crystal & space group & functional & result \\
\hline
Fe$_2$Na$_4$K$_2$O$_5$ & P4$_2$/mnm & r2SCAN+U & magnetic moment per formula unit 0.00 μB \\
NiPbTeO$_6$ & P$\bar{3}$1c & r2SCAN+U & total magnetic moment 0.00 μB/formula unit \\
U$_3$Lu$_2$O$_{10}$ & P$\bar{1}$ & DFT-r2SCAN & net magnetic moment 4.00 μB per formula unit \\
MoLaO$_4$ & P4/nbm & r2SCAN+U & net moment 0.00 μB/formula unit \\
Ti5NiSn2 & Pm & DFT-r2SCAN & M$_{tot}$ 0.00 μB per formula unit \\
La4Mn2As5 & P-3m1 & r2SCAN+rVV10 & net magnetic moment 0.00 μB per formula unit \\
NbI$_3$ (niobium triiodide) & Pmmn & r2SCAN+rVV10 & total magnetic moment 0.00 μB per formula unit \\
CsClF2 & Pnma & DFT-HSE06 & total magnetic moment per formula unit 0.00 μB \\